{"formula": "Pd9Ca3B2As", "sg": "P-3m1", "xc": "r²SCAN", "electrons per atom (filled shells, Pd 4d)": 9.4, "band centre from the Fermi level (filled shells, Pd 4d) [eV]": -3.21, "electrons per atom (filled shells, B 2p)": 2.5, "band centre from the Fermi level (filled shells, B 2p) [eV]": -4.49, "electrons per atom (filled shells, As 4s)": 1.6, "band centre from the Fermi level (filled shells, As 4s) [eV]": -11.94}
{"formula": "Mo4Mn2Al3C3", "sg": "C2/c", "xc": "r²SCAN", "electrons per atom (filled shells, Mo 4d)": 5.2, "band centre from the Fermi level (filled shells, Mo 4d) [eV]": -3.61, "electrons per atom (filled shells, Mn 3d)": 5.6, "band centre from the Fermi level (filled shells, Mn 3d) [eV]": -2.99, "electrons per atom (filled shells, Al 3p)": 2.2, "band centre from the Fermi level (filled shells, Al 3p) [eV]": -3.83}
{"formula": "Sn2P5O15", "sg": "Pc", "xc": "r²SCAN", "electrons per atom (filled shells, O 2p)": 4.8, "band centre from the valence band top (filled shells, O 2p) [eV]": -4.73}
{"formula": "Al2AuRhLa", "sg": "P4/nmm", "xc": "r²SCAN", "electrons per atom (filled shells, Au 5d)": 9.5, "band centre from the Fermi level (filled shells, Au 5d) [eV]": -5.54, "electrons per atom (filled shells, Al 3p)": 2.1, "band centre from the Fermi level (filled shells, Al 3p) [eV]": -2.98}
{"formula": "SbCl3", "sg": "Pnma", "xc": "r2SCAN+rVV10", "electrons per atom (filled shells, Sb 5s)": 1.9, "band centre from the valence band top (filled shells, Sb 5s) [eV]": -6.86, "electrons per atom (filled shells, Sb 5p)": 2.0, "electrons per atom (filled shells, Cl 3p)": 5.4, "band centre from the valence band top (filled shells, Cl 3p) [eV]": -1.77}
{"formula": "GaPd3La4", "sg": "Pmm2", "xc": "r²SCAN", "electrons per atom (filled shells, Ga 4s)": 1.2, "band centre from the Fermi level (filled shells, Ga 4s) [eV]": -6.04, "electrons per atom (filled shells, Ga 4p)": 2.1, "band centre from the Fermi level (filled shells, Ga 4p) [eV]": -1.51}
{"formula": "NbPdAs2", "sg": "Pnma", "xc": "r²SCAN", "electrons per atom (filled shells, As 4p)": 3.5, "band centre from the Fermi level (filled shells, As 4p) [eV]": -4.27}
{"formula": "Zr2NpK2S6", "sg": "C2/m", "xc": "r2SCAN+rVV10", "electrons per atom (filled shells, S 3p)": 4.7, "band centre from the Fermi level (filled shells, S 3p) [eV]": -4.05}
{"formula": "NH4Ni(HCO2)Cl2", "sg": "C2/c", "xc": "r2SCAN+U+rVV10", "electrons per atom (filled shells, C 2p)": 2.0, "band centre from the valence band top (filled shells, C 2p) [eV]": -6.55, "electrons per atom (filled shells, O 2p)": 4.8, "band centre from the valence band top (filled shells, O 2p) [eV]": -4.05, "electrons per atom (filled shells, Cl 3p)": 5.6, "band centre from the valence band top (filled shells, Cl 3p) [eV]": -1.97}
{"formula": "SnMnBa2Se5", "sg": "Cmc21", "xc": "r2SCAN+rVV10", "electrons per atom (filled shells, Ba 5p)": 6.0, "band centre from the Fermi level (filled shells, Ba 5p) [eV]": -13.20, "electrons per atom (filled shells, Mn 3d)": 5.3, "band centre from the Fermi level (filled shells, Mn 3d) [eV]": -3.29, "electrons per atom (filled shells, Sn 5s)": 1.3, "band centre from the Fermi level (filled shells, Sn 5s) [eV]": -8.99}
{"formula": "NiNaAsO4", "sg": "R-3", "xc": "r2SCAN+U", "electrons per atom (filled shells, Ni 3d)": 8.2, "band centre from the valence band top (filled shells, Ni 3d) [eV]": -2.24, "electrons per atom (filled shells, As 4s)": 0.5, "band centre from the valence band top (filled shells, As 4s) [eV]": -8.71, "electrons per atom (filled shells, As 4p)": 1.2, "band centre from the valence band top (filled shells, As 4p) [eV]": -4.83}
{"formula": "SnZnPd4Sc2", "sg": "R-3m", "xc": "r²SCAN", "electrons per atom (filled shells, Sc 3d)": 1.8, "band centre from the Fermi level (filled shells, Sc 3d) [eV]": -2.68, "electrons per atom (filled shells, Pd 4d)": 9.4, "band centre from the Fermi level (filled shells, Pd 4d) [eV]": -3.47, "electrons per atom (filled shells, Zn 3d)": 10, "band centre from the Fermi level (filled shells, Zn 3d) [eV]": -7.25}
{"formula": "C6H5IO", "sg": "P21/c", "xc": "r2SCAN+rVV10", "electrons per atom (filled shells, C 2p)": 2.9, "band centre from the valence band top (filled shells, C 2p) [eV]": -5.04, "electrons per atom (filled shells, H 1s)": 0.7, "band centre from the valence band top (filled shells, H 1s) [eV]": -6.28, "electrons per atom (filled shells, O 2p)": 4.8, "band centre from the valence band top (filled shells, O 2p) [eV]": -2.20}
{"formula": "Pu2TlRb3O9", "sg": "P-3m1", "xc": "r2SCAN+U", "electrons per atom (filled shells, Rb 4p)": 5.9, "band centre from the valence band top (filled shells, Rb 4p) [eV]": -9.71, "electrons per atom (filled shells, Tl 6s)": 1.6, "band centre from the valence band top (filled shells, Tl 6s) [eV]": -3.39, "electrons per atom (filled shells, Tl 6p)": 0.6, "band centre from the valence band top (filled shells, Tl 6p) [eV]": -3.53}
{"formula": "C17H10ClF4N3", "sg": "P-1", "xc": "r2SCAN+rVV10", "electrons per atom (filled shells, Cl 3p)": 5.1, "band centre from the valence band top (filled shells, Cl 3p) [eV]": -3.26, "electrons per atom (filled shells, F 2p)": 5.2, "band centre from the valence band top (filled shells, F 2p) [eV]": -6.51}
{"formula": "BiC3N3H6S6", "sg": "P-1", "xc": "r2SCAN+rVV10", "electrons per atom (filled shells, Bi 6s)": 2.0, "band centre from the valence band top (filled shells, Bi 6s) [eV]": -9.48, "electrons per atom (filled shells, Bi 6p)": 1.9, "band centre from the valence band top (filled shells, Bi 6p) [eV]": -3.05, "electrons per atom (filled shells, C 2p)": 2.0, "band centre from the valence band top (filled shells, C 2p) [eV]": -5.20}
{"formula": "LaH3S3O12", "sg": "P63", "xc": "r²SCAN", "electrons per atom (filled shells, La 5d)": 1.0, "band centre from the valence band top (filled shells, La 5d) [eV]": -4.58, "electrons per atom (filled shells, La 4f)": 0.2, "band centre from the valence band top (filled shells, La 4f) [eV]": -2.89, "electrons per atom (filled shells, H 1s)": 0.4, "band centre from the valence band top (filled shells, H 1s) [eV]": -8.18}
{"formula": "AcAlSeO6", "sg": "P312", "xc": "r²SCAN", "electrons per atom (filled shells, Al 3p)": 0.6, "band centre from the valence band top (filled shells, Al 3p) [eV]": -3.60, "electrons per atom (filled shells, Ac 6d)": 1.0, "band centre from the valence band top (filled shells, Ac 6d) [eV]": -2.68, "electrons per atom (filled shells, Ac 5f)": 0.4, "band centre from the valence band top (filled shells, Ac 5f) [eV]": -2.02}
{"formula": "MnTi6Te2", "sg": "P-62m", "xc": "r²SCAN", "electrons per atom (filled shells, Te 5p)": 4.4, "band centre from the Fermi level (filled shells, Te 5p) [eV]": -5.25}
{"formula": "Li2PaPuSe4", "sg": "P2/m", "xc": "r²SCAN", "electrons per atom (filled shells, Pa 6d)": 2.4, "electrons per atom (filled shells, Pa 5f)": 1.9, "band centre from the Fermi level (filled shells, Pa 5f) [eV]": -1.06, "electrons per atom (filled shells, Pu 6d)": 2.0, "electrons per atom (filled shells, Pu 5f)": 5.5, "band centre from the Fermi level (filled shells, Pu 5f) [eV]": -0.96}
{"formula": "LiSi2BO6", "sg": "Ibam", "xc": "r²SCAN", "electrons per atom (filled shells, Si 3p)": 0.9, "band centre from the valence band top (filled shells, Si 3p) [eV]": -5.03, "electrons per atom (filled shells, B 2p)": 1.1, "band centre from the valence band top (filled shells, B 2p) [eV]": -5.84, "electrons per atom (filled shells, O 2p)": 5.2, "band centre from the valence band top (filled shells, O 2p) [eV]": -3.14}
{"formula": "TlBiCuCl6", "sg": "C2", "xc": "r2SCAN+U+rVV10", "electrons per atom (filled shells, Cu 3d)": 9.3, "band centre from the valence band top (filled shells, Cu 3d) [eV]": -3.61, "electrons per atom (filled shells, Cl 3p)": 5.5, "band centre from the valence band top (filled shells, Cl 3p) [eV]": -2.06}
{"formula": "FeZrHfSi2", "sg": "C2/m", "xc": "r²SCAN", "electrons per atom (filled shells, Si 3p)": 3.0, "band centre from the Fermi level (filled shells, Si 3p) [eV]": -3.57}
{"formula": "SnMnF6", "sg": "R-3", "xc": "r2SCAN+U", "electrons per atom (filled shells, F 2p)": 5.7, "band centre from the valence band top (filled shells, F 2p) [eV]": -4.21}
{"formula": "Ce2SiO4Se", "sg": "Pbcm", "xc": "r2SCAN+U", "electrons per atom (filled shells, O 2p)": 4.9, "band centre from the valence band top (filled shells, O 2p) [eV]": -4.96, "electrons per atom (filled shells, Se 4p)": 4.7, "band centre from the valence band top (filled shells, Se 4p) [eV]": -1.70}
{"formula": "Ir3NaB2", "sg": "P6/mmm", "xc": "r²SCAN", "electrons per atom (filled shells, Ir 5d)": 7.9, "band centre from the Fermi level (filled shells, Ir 5d) [eV]": -2.99, "electrons per atom (filled shells, B 2p)": 2.5, "band centre from the Fermi level (filled shells, B 2p) [eV]": -4.74}
{"formula": "ordered YPt2Ga0.5Al0.5", "sg": "P-3m1", "xc": "r²SCAN", "electrons per atom (filled shells, Y 4d)": 2.0, "band centre from the Fermi level (filled shells, Y 4d) [eV]": -2.93, "electrons per atom (filled shells, Pt 5d)": 9.0, "band centre from the Fermi level (filled shells, Pt 5d) [eV]": -3.50, "electrons per atom (filled shells, Ga 4s)": 1.2, "band centre from the Fermi level (filled shells, Ga 4s) [eV]": -7.12}
{"formula": "Pd3NiSb2", "sg": "Cmc21", "xc": "r²SCAN", "electrons per atom (filled shells, Ni 3d)": 9.0, "band centre from the Fermi level (filled shells, Ni 3d) [eV]": -1.78, "electrons per atom (filled shells, Pd 4d)": 9.4, "band centre from the Fermi level (filled shells, Pd 4d) [eV]": -3.24, "electrons per atom (filled shells, Sb 5s)": 1.6, "band centre from the Fermi level (filled shells, Sb 5s) [eV]": -10.28}
{"formula": "C12H40As2Mn3N8S8", "sg": "P-1", "xc": "r2SCAN+rVV10", "electrons per atom (filled shells, C 2p)": 2.9, "band centre from the valence band top (filled shells, C 2p) [eV]": -6.46, "electrons per atom (filled shells, As 4s)": 1.4, "band centre from the valence band top (filled shells, As 4s) [eV]": -13.87, "electrons per atom (filled shells, As 4p)": 1.8, "band centre from the valence band top (filled shells, As 4p) [eV]": -5.27}
{"formula": "GaHf3C", "sg": "Cmcm", "xc": "r²SCAN", "electrons per atom (filled shells, Hf 5d)": 2.9, "band centre from the Fermi level (filled shells, Hf 5d) [eV]": -2.33, "electrons per atom (filled shells, Ga 4s)": 1.1, "band centre from the Fermi level (filled shells, Ga 4s) [eV]": -6.74, "electrons per atom (filled shells, Ga 4p)": 2.5, "band centre from the Fermi level (filled shells, Ga 4p) [eV]": -2.31}
{"formula": "In5AgZr6", "sg": "Cmmm", "xc": "r²SCAN", "electrons per atom (filled shells, Zr 4d)": 3.1, "band centre from the Fermi level (filled shells, Zr 4d) [eV]": -1.53, "electrons per atom (filled shells, Ag 4d)": 9.7, "band centre from the Fermi level (filled shells, Ag 4d) [eV]": -5.06, "electrons per atom (filled shells, In 5s)": 1.1, "band centre from the Fermi level (filled shells, In 5s) [eV]": -6.12}
{"formula": "Pd4AgP", "sg": "C2/c", "xc": "r²SCAN", "electrons per atom (filled shells, Pd 4d)": 9.2, "band centre from the Fermi level (filled shells, Pd 4d) [eV]": -3.01, "electrons per atom (filled shells, Ag 4d)": 9.9, "band centre from the Fermi level (filled shells, Ag 4d) [eV]": -4.23, "electrons per atom (filled shells, P 3p)": 3.3, "band centre from the Fermi level (filled shells, P 3p) [eV]": -5.61}